Computed values

* orthorhombic TaFeP (space group Pnma): r2SCAN (remark: metallic, and in good metals electrons carry most of the heat) electronic part of the thermal conductivity at 300 K derived from the electrical resistivity via the W–F law 16 W m-1 K-1, ratio of bulk modulus to shear modulus 1.80, compressional wave velocity 6.45 km s⁻¹, transverse elastic wave velocity vt 3.65 km s⁻¹, Debye sound velocity vD 4.05 km s⁻¹, Debye temperature (ΘD) 521 K, κph,min 1.4 W m-1 K-1
* monoclinic Ti2V2N3 (space group C2/m): r2SCAN (remark: metallic, and in good metals electrons carry most of the heat) electronic part of the thermal conductivity at 300 K derived from the electrical resistivity via the W–F law 10 W m-1 K-1, ratio of bulk modulus to shear modulus 1.91, compressional wave velocity 8.38 km s⁻¹, transverse elastic wave velocity vt 4.66 km s⁻¹, Debye sound velocity vD 5.18 km s⁻¹, Debye temperature (ΘD) 713 K, κph,min 2.1 W m-1 K-1
* Mg2InN (space group R-3m): r2SCAN (remark: metallic, and in good metals electrons carry most of the heat) electronic part of the thermal conductivity at 300 K derived from the electrical resistivity via the W–F law 24 W m-1 K-1, ratio of bulk modulus to shear modulus 1.90, compressional wave velocity 5.12 km s⁻¹, transverse elastic wave velocity vt 2.85 km s⁻¹, Debye sound velocity vD 3.17 km s⁻¹, Debye temperature (ΘD) 367 K, κph,min 0.91 W m-1 K-1
* tetragonal Zr4Zn3In (space group P4/mmm): r2SCAN (remark: metallic, and in good metals electrons carry most of the heat) electronic part of the thermal conductivity at 300 K derived from the electrical resistivity via the W–F law 19 W m-1 K-1, ratio of bulk modulus to shear modulus 2.90, compressional wave velocity 4.68 km s⁻¹, transverse elastic wave velocity vt 2.27 km s⁻¹, Debye sound velocity vD 2.56 km s⁻¹, Debye temperature (ΘD) 284 K, κph,min 0.71 W m-1 K-1
* trigonal Ti3TaAl2C2 (space group P3m1): r2SCAN (remark: metallic, and in good metals electrons carry most of the heat) electronic part of the thermal conductivity at 300 K derived from the electrical resistivity via the W–F law 36 W m-1 K-1, ratio of bulk modulus to shear modulus 1.25, compressional wave velocity 7.47 km s⁻¹, transverse elastic wave velocity vt 4.65 km s⁻¹, Debye sound velocity vD 5.12 km s⁻¹, Debye temperature (ΘD) 634 K, κph,min 1.6 W m-1 K-1
* Ti4SnON2 (space group P-6m2): r2SCAN (remark: metallic, and in good metals electrons carry most of the heat) κe at 300 K (Wiedemann–Franz, PBEsol) 27 W m-1 K-1, ratio of bulk modulus to shear modulus 1.84, compressional wave velocity 7.34 km s⁻¹, transverse elastic wave velocity vt 4.12 km s⁻¹, Debye sound velocity vD 4.59 km s⁻¹, Debye temperature (ΘD) 597 K, κph,min 1.7 W m-1 K-1
* tetragonal Ti3Ge (space group I4/mmm): r2SCAN (remark: metallic, and in good metals electrons carry most of the heat) electronic part of the thermal conductivity at 300 K derived from the electrical resistivity via the W–F law 15 W m-1 K-1, ratio of bulk modulus to shear modulus 1.79, compressional wave velocity 6.15 km s⁻¹, transverse elastic wave velocity vt 3.48 km s⁻¹, Debye sound velocity vD 3.87 km s⁻¹, Debye temperature (ΘD) 456 K, κph,min 1.1 W m-1 K-1
* hexagonal LaAuGe (space group P63mc): r2SCAN (remark: metallic, and in good metals electrons carry most of the heat) electronic part of the thermal conductivity at 300 K derived from the electrical resistivity via the W–F law 6.7 W m-1 K-1, ratio of bulk modulus to shear modulus 2.01, compressional wave velocity 3.90 km s⁻¹, transverse elastic wave velocity vt 2.13 km s⁻¹, Debye sound velocity vD 2.38 km s⁻¹, Debye temperature (ΘD) 245 K, κph,min 0.55 W m-1 K-1
* hexagonal Ti6BP2 (space group P-62m): r2SCAN (remark: metallic, and in good metals electrons carry most of the heat) electronic part of the thermal conductivity at 300 K derived from the electrical resistivity via the W–F law 29 W m-1 K-1, ratio of bulk modulus to shear modulus 1.42, compressional wave velocity 8.31 km s⁻¹, transverse elastic wave velocity vt 5.01 km s⁻¹, Debye sound velocity vD 5.54 km s⁻¹, Debye temperature (ΘD) 684 K, κph,min 1.8 W m-1 K-1
* CsCl-type IrAl, 300 K: r2SCAN (remark: metallic, and in good metals electrons carry most of the heat; the lattice part leaves out scattering by electrons, so may be too high) electronic part of the thermal conductivity at 300 K derived from the electrical resistivity via the W–F law 230 W m-1 K-1, lattice thermal conductivity (kL) 46 W m-1 K-1, monoisotopic lattice thermal conductivity 48 W m-1 K-1, κph with boundary scattering for 100 nm grains 26 W m-1 K-1, lattice component of thermal diffusivity 17 mm²/s, ρc_v 2.75 MJ/(m³ K), heat-capacity-weighted anharmonic linewidth-to-frequency ratio in percent 0.36
* tetragonal Zr2Ta2Rh (space group I4/mmm): r2SCAN (remark: metallic, and in good metals electrons carry most of the heat) electronic part of the thermal conductivity at 300 K derived from the electrical resistivity via the W–F law 18 W m-1 K-1, ratio of bulk modulus to shear modulus 2.85, compressional wave velocity 4.55 km s⁻¹, transverse elastic wave velocity vt 2.22 km s⁻¹, Debye sound velocity vD 2.50 km s⁻¹, Debye temperature (ΘD) 280 K, κph,min 0.71 W m-1 K-1
* orthorhombic NbV2Si6 (space group C222): r2SCAN (remark: metallic, and in good metals electrons carry most of the heat) electronic part of the thermal conductivity at 300 K derived from the electrical resistivity via the W–F law 17 W m-1 K-1, ratio of bulk modulus to shear modulus 1.20, compressional wave velocity 8.78 km s⁻¹, transverse elastic wave velocity vt 5.52 km s⁻¹, Debye sound velocity vD 6.08 km s⁻¹, Debye temperature (ΘD) 765 K, κph,min 2.0 W m-1 K-1